Calculated properties

Mn₃Na₆O₁₀Si₂ (space group #1)
functional: r²SCAN+U
conventional cell volume (Z = 1): 289.2 Å³

NaCuTe (space group P4/nmm)
functional: r²SCANh
unit cell volume (6 atoms): 135.3 Å³

CuS₂Sc (space group #166)
functional: GGA-PBEsol
unit cell volume (hexagonal axes, 12 atoms): 253.6 Å³
volume per atom: 21.13 Å³

FeZn₃Zr₄ (space group #123)
functional: r²SCAN
volume of the conventional unit cell (Z = 1): 143.5 Å³
volume per atom: 17.94 Å³

Ba₆InNi₂ (space group #71)
functional: r²SCAN
volume of the conventional unit cell: 1464 Å³
number of formula units Z: 4
volume per atom: 40.66 Å³

Hf₂N₃Zr₂ (space group #160)
functional: PET-MAD-S 1.6 (machine-learned potential)
unit cell volume (hexagonal axes, Z = 3): 285.3 Å³

Na2Cu2CaBi2 (space group R-3m)
functional: PET-MAD-S 1.6 (machine-learned potential)
volume of the conventional unit cell (hexagonal axes, 21 atoms): 521.9 Å³

K₂SSe (space group #186)
functional: r²SCAN
cell volume: 256.5 Å³
number of atoms in the cell: 8
volume per atom: 32.07 Å³